## Ba2V2O7 [P-1], electrons
HSE06 with spin–orbit coupling results
remark: The electrons are so heavy that they may hop rather than move in bands, which the calculation assumes
thermoelectric power (TEP) at 900 K with doping of 1e+18 per cubic centimetre: -851 μV K⁻¹
thermoelectric power (TEP) at 900 K with doping of 1e+19 per cubic centimetre: -652 μV K⁻¹
thermoelectric power (TEP) at 900 K with doping of 1e+20 per cubic centimetre: -454 μV K⁻¹
thermoelectric power (TEP) at 900 K with doping of 1e+21 per cubic centimetre: -258 μV K⁻¹